Computed values

Q: What does r2SCAN + SOC give for Yb(BH4)2 in P42/m?
A: The spin splitting ΔEVB is 0.00 meV, the α (VB spin splitting) is 0.00 eV Å, the conduction-band spin splitting Δc is 0.00 meV and the SOC-induced spin-splitting parameter α (conduction band) is 0.00 eV Å.

Q: What does r2SCAN+rVV10 give for C9H4N2O4Pb in P21/c?
A: The average Bader charge of Pb is 1.52 e, the average Bader charge of C is 0.60 e, the average Bader charge of O is -1.28 e, the average Bader charge of N is -1.34 e and the average Bader charge of H is 0.23 e.

Q: What does PBEsol give for B2PAs in P3m1?
A: The static relative permittivity is 9.6.

Q: What does r2SCAN give for TbZnSn intermetallic in P6_3/mmc?
A: The energy below which phonons contribute half of the electrical resistivity at 77 K is 13 meV.

Task: estimate the r2SCAN result for Ba5PtAg intermetallic in P2_1/m.
Answer: magnetic moment 0.06 μB per atom

Task: estimate the r2SCAN result for calcium iridium platinum silicide (CaIrPtSi2) in I-4m2 (remark: metallic, and in good metals electrons carry most of the heat).
Answer: Pugh's ratio B/G 1.73, longitudinal sound velocity vL 5.26 km/s, transverse sound velocity 3.01 km/s, Debye-averaged speed of sound 3.34 km/s, ΘD 389 K and κ_min 0.96 W/m·K

Q: What does r2SCAN+rVV10 give for copper indium selenide (CuIn2Se4) in C2/m?
A: The volume-specific absorption cross-section σ_abs/V of a small sphere in H₂O (400–700 nm) is 9.0 μm²/μm³ and the volume-specific absorption cross-section σ_abs/V of a small sphere in H₂O (700–1350 nm) is 8.6 μm²/μm³.

Q: What does r2SCAN give for a (101)-oriented surface of manganese iron copper germanide (MnFeCuGe2) in Pmma (Ge termination above MnCu)?
A: The vacuum work function is 4.58 eV.